DFT results

## InMo4C2As in P-6m2
r²SCAN-L results
unit-cell volume (Z = 1): 114.0 Å³

## Au2Be in I4/mmm
PET-OMat-S (machine-learned potential) results
cell volume V: 87.35 Å³
number of atoms in the cell: 6

## AlB2N3 in Fmm2
rev-vdW-DF2 results
volume of the conventional unit cell (24 atoms): 259.7 Å³

## Ag2Mg3(AsO4)3 in C2/c
DFT-r2SCAN results
conventional cell volume (80 atoms): 993.6 Å³

## SnTi2S6 in P-3m1
r²SCAN+rVV10 results
unit cell volume: 185.4 Å³
number of atoms in the cell: 9

## Sc2Ge2Te5 in P-3m1
rev-vdW-DF2 results
unit cell volume (Z = 1): 256.8 Å³
volume per atom: 28.54 Å³

## GaHSe in Cm
r²SCAN+rVV10 results
unit cell volume: 254.8 Å³
number of formula units Z: 4

## Al3RhRu2 in P4/mmm
BEEF-vdW results
volume of the conventional unit cell (6 atoms): 81.71 Å³